{"formula": "LiZrIrGe", "sg": "F-43m", "xc": "DFT-PBEsol", "remark": "without LO-TO splitting", "ω_max(Γ) [cm⁻¹]": 397}